Calculated properties

crystal, symmetry, method, remark, result
Zr5TaZn4, No. 123, MACE-MPA-0 (machine-learned potential), -, cell volume V (Z = 1) 190.6 Å³
LaY2AlC, No. 123, r²SCAN, -, cell volume V (5 atoms) 125.7 Å³
CSi7, No. 215, PET-OMat-S (machine-learned potential), -, cell volume V (8 atoms) 140.2 Å³
Si3Ge5, No. 215, CHGNet 0.3.0 (machine-learned potential), -, cell volume V 180.7 Å³; number of formula units Z 1
Co3RuNi4Si4, No. 2, GGA-PBEsol, -, cell volume V (Z = 2) 259.9 Å³
AlBNP, No. 156, GGA-PBE, -, cell volume V 46.55 Å³; number of atoms in the cell 4
IrPt2, No. 164, HSE06, -, cell volume V (3 atoms) 44.23 Å³; volume per atom 14.74 Å³
Sc8In7IrF48, No. 148, r²SCAN, -, cell volume V (hexagonal axes) 2880 Å³; number of formula units Z 3
AgS, No. 15, GGA-PBEsol, -, cell volume V (8 atoms) 152.0 Å³; volume per atom 19.00 Å³
zinc-blende CdS, F-43m, PET-OMAD-S (machine-learned potential), -, cell volume V (Z = 4) 198.0 Å³; volume per atom 24.74 Å³
Y2MnTe4, No. 227, GGA-PBE, -, cell volume V (Z = 8) 1926 Å³
Hf2S3, No. 12, GGA-PBEsol, -, cell volume V (Z = 4) 381.0 Å³
Ga3AlAs4, Cm, GGA-PBE, -, cell volume V 382.1 Å³; number of formula units Z 2
LaAuSn, No. 186, HSE06, -, cell volume V (Z = 2) 156.5 Å³; volume per atom 26.08 Å³
orthorhombic SiAs2, Pbam, optB86b-vdW, -, cell volume V 552.7 Å³; number of atoms in the cell 24; volume per atom 23.03 Å³
Ba2SrY, No. 65, LDA, -, cell volume V 348.5 Å³; number of formula units Z 2
trinickel silicide (Ni3Si), No. 139, r²SCAN, -, cell volume V 83.52 Å³; number of atoms in the cell 8
YTa2Ru3, P4/mmm, HSE06, -, cell volume V (Z = 1) 102.9 Å³; volume per atom 17.15 Å³
GaTiTaO6, No. 102, r²SCAN, -, cell volume V 192.6 Å³; number of atoms in the cell 18; volume per atom 10.70 Å³
CrB-type strontium monosilicide, No. 63, PET-OMAD-S (machine-learned potential), -, cell volume V (Z = 4) 213.8 Å³
Ge7SSe5Te, No. 160, GGA-PBEsol, doubtful: it relaxed to a cell whose proportions differ from the given one's by over 8%, cell volume V (hexagonal axes) 927.3 Å³; number of formula units Z 3; volume per atom 22.08 Å³
In2O3, P-3m1, GGA-PBEsol, -, cell volume V (5 atoms) 61.79 Å³; volume per atom 12.36 Å³
Cu6SnWSe8, No. 216, r²SCAN, -, cell volume V 1441 Å³; number of formula units Z 4
Si5C3SnGe, No. 8, MACE-MPA-0 (machine-learned potential), -, cell volume V (Z = 2) 294.1 Å³
Cs3VO2S2, No. 44, r²SCAN, doubtful: it relaxed to a cell whose proportions differ from the given one's by over 8%, cell volume V 511.1 Å³; number of formula units Z 2; volume per atom 31.94 Å³
Pd8SiGe3, No. 107, r²SCAN+SOC, -, cell volume V 366.2 Å³; number of formula units Z 2; volume per atom 15.26 Å³
Ti4PdAu, No. 123, HISS, -, cell volume V 97.77 Å³; number of formula units Z 1; volume per atom 16.30 Å³
VFeBe4, P-3m1, r²SCAN, -, cell volume V 110.3 Å³; number of formula units Z 2
In3BP4, P-43m, GFN1-xTB (tight binding), -, cell volume V (8 atoms) 178.9 Å³
CsRbH4N2, No. 6, r²SCAN, -, cell volume V 133.1 Å³; number of atoms in the cell 8
GeSe2O6, No. 14, SevenNet-l3i5 (machine-learned potential), -, cell volume V 267.6 Å³; number of formula units Z 2; volume per atom 14.86 Å³
MnCo3Ga4, P4/mmm, PET-OMat-S (machine-learned potential), -, cell volume V 98.79 Å³; number of atoms in the cell 8